DFT results

compound  space group  theory  result
Sr$_2$CrWO$_6$ double perovskite  I4/m, no. 87  HISS  cell volume 238.5 Å³; number of atoms in the cell 20
Lu4FeSbO10  Pm  r²SCAN+U  conventional cell volume (64 atoms) 801.9 Å³
ordered MoSe$_{1.5}$Te$_{0.5}$  P3m1, no. 156  PET-MAD-S 1.6+D3(BJ) (machine-learned potential)  unit cell volume 131.0 Å³; number of atoms in the cell 6
Hg$_3$InGa$_2$Te$_3$I$_3$  P31m, no. 157  r²SCAN+D3(BJ)  volume of the unit cell (Z = 1) 414.2 Å³